Task: estimate the r²SCAN result for cubic Ge1 Mg6 O8 in Fm3̄m, No. 225.
Answer: orientationally averaged effective hole mass (harmonic average) 1.204 m_e

Q: What does rev-vdW-DF2 give for orthorhombic Ga1 In1 S3 in Cmc2₁, No. 36 ((010)-plane biaxial strain: -1.2%)?
A: The orientationally averaged effective hole mass (harmonic average) is 0.779 m_e, the strain-induced change in total energy is 2.740 meV per atom and the mean in-plane stress (negative in compression) is -1.534 GPa.

Q: What does LDA give for AgNCO in Cm?
A: The orientationally averaged effective hole mass (harmonic average) is 1.588 m_e.

Task: estimate the LDA result for monoclinic Al1 In1 Se2 in Cc, No. 9.
Answer: orientationally averaged effective hole mass (harmonic average) 0.514 m_e

Task: estimate the r²SCAN result for trigonal Cu3 S5 Sc3 Se1 in P31m, No. 157 (remark: doubtful).
Answer: orientationally averaged effective hole mass (harmonic average) 0.596 m_e

Q: What does GLLB-SC give for tetragonal S2 Se1 Te1 Zn4 in P4̄m2, No. 115 (remark: doubtful)?
A: The orientationally averaged effective hole mass (harmonic average) is 0.489 m_e.

Task: estimate the r²SCAN result for rhombohedral CdSnO₃ (cadmium metastannate) in R3̄c, No. 167.
Answer: orientationally averaged effective hole mass (harmonic average) 2.125 m_e and median photon energy hν for optical transitions 8.627 eV

Task: estimate the r²SCAN result for tetragonal Al1 K1 O4 Si1 in I4̄, No. 82 (-1.5% biaxial (001) strain at constant perpendicular cell length).
Answer: orientationally averaged effective hole mass (harmonic average) 2.542 m_e, median photon energy hν for optical transitions 13.90 eV, strain-induced change in total energy 3.650 meV per atom and mean in-plane stress (negative in compression) -2.241 GPa

Q: What does vdW-DF-cx give for monoclinic Cs2 S4 Sn1 Th1 in P2/m, No. 10 (remark: doubtful)?
A: The orientationally averaged effective hole mass (harmonic average) is 0.483 m_e.

Task: estimate the LDA result for Ba2Ga2O5 in Ima2 (on the lattice of Ba2In2O5) (remark: doubtful).
Answer: orientationally averaged effective hole mass (harmonic average) 2.162 m_e

Q: What does LDA give for SeS in P1 (+1% biaxial strain in the (001) plane) (remark: doubtful)?
A: The orientationally averaged effective hole mass (harmonic average) is 0.857 m_e.

Task: estimate the GGA-PBEsol result for Sr4PbS5 in I4/mmm.
Answer: orientationally averaged effective hole mass (harmonic average) 0.224 m_e, Voigt–Reuss–Hill shear modulus 33.07 GPa, isotropic Young's modulus in the Voigt–Reuss–Hill (VRH) scheme 82.53 GPa, C11 97.96 GPa and C12 47.58 GPa

Q: What does PBEsol+D3 give for rhombohedral Br2 Cl4 Cs1 Rb1 in R3̄m, No. 166 (superlattice with 1/1 periodicity)?
A: The orientationally averaged effective hole mass (harmonic average) is 1.801 m_e.

Q: What does GGA-PBEsol give for orthorhombic Al2 Nb1 O8 V1 in Pmma, No. 51 ((001)-plane biaxial strain: -1.2%)?
A: The orientationally averaged effective hole mass (harmonic average) is 1.552 m_e.

Task: estimate the GGA-PBEsol result for tetragonal I1 O2 Sb1 Sn1 in I4mm, No. 107 (remark: doubtful).
Answer: orientationally averaged effective hole mass (harmonic average) 1.011 m_e

Task: estimate the GGA-PBEsol result for BaInGaTe4 in P-42m.
Answer: orientationally averaged effective hole mass (harmonic average) 0.267 m_e, Voigt–Reuss–Hill shear modulus 12.98 GPa, isotropic Young's modulus in the Voigt–Reuss–Hill (VRH) scheme 32.88 GPa, C11 37.25 GPa and C12 14.79 GPa